DFT results

Formula	Space group	Method	Result
Sc2PbS4	R-3m	rVV10	volume of the conventional unit cell (hexagonal axes, 21 atoms) 549.8 Å³
Ti-Rh-Al compound TiRh2Al3	P4/mmm, No. 123	DFT-r2SCAN	cell volume V (Z = 1) 85.16 Å³; volume per atom 14.19 Å³
cubic SrGeO3	-	DFT-r2SCAN	unit cell volume 55.15 Å³; number of formula units Z 1
ZrTa2N	P4/nmm	DFT-PBEsol	cell volume V 120.6 Å³; number of atoms in the cell 8; volume per atom 15.08 Å³
Ta-Cr compound Ta7Cr	C2/m, No. 12	DFT-r2SCAN	cell volume V (Z = 2) 276.7 Å³
ZnCN2	I-42d, No. 122	r2SCAN+D3(BJ)	conventional cell volume 411.2 Å³; number of formula units Z 8
Ca4I5Cl3	Cm	rVV10	volume of the unit cell (24 atoms) 861.4 Å³
(O2)Mn2F9	C2/c, No. 15	r2SCAN+U+rVV10	unit-cell volume (Z = 8) 1256 Å³
SiS2	Pnnm, No. 58	DFT (LDA)	cell volume V 97.64 Å³; number of atoms in the cell 6
titanium oxide (TiO2)	Fd-3m, No. 227	GFN1-xTB (tight binding)	volume of the unit cell 508.5 Å³; number of formula units Z 8; volume per atom 21.19 Å³
Ta-Rh compound TaRh5	Cmmm, No. 65	r2SCAN+rVV10	unit cell volume 169.4 Å³; number of atoms in the cell 12
Ca6SSe3Te2	C2/m	DFT-r2SCAN	cell volume V (Z = 2) 668.4 Å³